With vdW-DF2, we obtain for Ba3Lu2S6 in I4/mmm, #139 a unit cell volume of 684.7 Å³ and a number of formula units Z of 2.
With SCAN+rVV10, we obtain for TiRuGe in P6_3/mmc, #194 a conventional cell volume of 85.31 Å³ and a number of atoms in the cell of 6.
Calculations on Ga3AlBP5 in R3m, #160 with r2SCAN yield a volume of the unit cell (hexagonal axes, 30 atoms) of 559.3 Å³ and a volume per atom of 18.64 Å³.
With r2SCAN, we obtain for Cd4S2TeSe in Amm2, #38 a cell volume of 915.1 Å³, a number of formula units Z of 4 and a volume per atom of 28.60 Å³.
Calculations on NiPdGe2O8 in Imm2, #44 with r2SCAN yield a unit cell volume (Z = 2) of 228.2 Å³.
With HSE06, we obtain for RbSnF3 in P63mc a unit-cell volume (10 atoms) of 291.5 Å³.
Calculations on Mg2LaSbO6 in R3, #146 with PBEsol yield a cell volume (hexagonal axes, Z = 3) of 363.7 Å³ and a volume per atom of 12.12 Å³.
Calculations on perovskite calcium metaplumbate with r²SCANh yield a volume of the unit cell (20 atoms) of 270.0 Å³.